Calculated properties

We ran Boltzmann equation in PET-OMat, on a structure that the potential relaxed and DFT didn't on Sr3Ni2O6 (R-3c) (temperature: 300) and found that its mean width of the phonons, as a share of their frequency, at 300 K by the Boltzmann equation in a learned potential is 2.80 %, its share of the lattice thermal conductivity that is tunnelling between modes at 300 K by the Boltzmann equation in a learned potential is 9.40 %, its share of the heat-carrying phonons' scattering that is by four-phonon collisions at 300 K by the Boltzmann equation in a learned potential is 5.1 % and its free path beyond which half of the heat is carried at 300 K by the Boltzmann equation in a learned potential is 29.7 nm.
When Cs2KTlZr2Te6 (P21, No. 4) (temperature: 300) is calculated with Boltzmann equation in PET-MAD, on a structure that the potential relaxed and DFT didn't, the mean width of the phonons, as a share of their frequency, at 300 K by the Boltzmann equation in a learned potential is 10.70 %.